First-principles data

* monoclinic KBiFe2O5: r2SCAN+U unit cell volume 271.3 Å³, number of formula units Z 2
* CuAl2-type In2Cu: vdW-DF unit cell volume 269.8 Å³, number of formula units Z 4, volume per atom 22.48 Å³
* Sc2N (P63mc): MACE-MPA-0 (machine-learned potential) unit cell volume 97.70 Å³, number of atoms in the cell 6
* Gd4O5 (P42mc): r2SCAN unit cell volume 636.5 Å³, number of formula units Z 4
* MgFe6Ge6 (P6/mmm): r2SCAN unit cell volume (Z = 1) 179.8 Å³
* rock-salt TiN (Fm-3m): PBEsol unit cell volume (Z = 4) 74.42 Å³
* SmPd2Ga2 (I4/mmm): SevenNet-0 (machine-learned potential) unit cell volume (Z = 2) 192.4 Å³
* La2RuH4 (I4/mmm): r2SCAN unit cell volume (Z = 2) 190.7 Å³
* LiPrHoAl (F-43m): r2SCAN unit cell volume (16 atoms) 408.8 Å³
* Nb2MoZn6 (Cmc21): r2SCAN unit cell volume (Z = 8) 1033 Å³, volume per atom 14.35 Å³
* SrSn3 (R-3m): r2SCAN unit cell volume (hexagonal axes, Z = 6) 814.1 Å³
* Mo8C3P (P422): HSE06 unit cell volume (Z = 1) 145.7 Å³
* Zn3CdS4 (P-43m): r2SCAN+D4 unit cell volume (8 atoms) 165.5 Å³, volume per atom 20.69 Å³
* ZrNb2 (Fmmm): PBE unit cell volume (Z = 4) 235.3 Å³
* BaB2C2 (I4/mcm): r2SCAN unit cell volume (Z = 4) 266.0 Å³
* Ti2NiPd3Si2Ge2 (C2): PBEsol unit cell volume 297.6 Å³, number of atoms in the cell 20
* SrTiO3 (strontium titanate) (P4mm): rigid-ion Morse (force field) (remark: doubtful) unit cell volume (Z = 1) 60.36 Å³
* BaSr2(AsO4)2 (R-3m): r2SCAN unit cell volume (hexagonal axes, 39 atoms) 562.8 Å³
* Ba2ZnCd (Fm-3m): HSE12+SOC unit cell volume 596.6 Å³, number of formula units Z 4, volume per atom 37.29 Å³
* Zn2AsBr (R3m): LDA unit cell volume (hexagonal axes) 282.0 Å³, number of formula units Z 3
* alpha1-chromium(II) diphosphate: r2SCAN+U unit cell volume 1573 Å³, number of formula units Z 12, volume per atom 11.92 Å³
* Fe5TiO8 (R-3m): PET-OMat-S (machine-learned potential) (remark: not the ground state) unit cell volume (hexagonal axes, Z = 3) 476.5 Å³
* LaGe (lanthanum monogermanide) (Cmcm): r2SCAN+rVV10 unit cell volume (Z = 4) 213.5 Å³, volume per atom 26.69 Å³
* CdHg2S2Se (R3m): Stillinger-Weber (force field) unit cell volume (hexagonal axes, 18 atoms) 466.9 Å³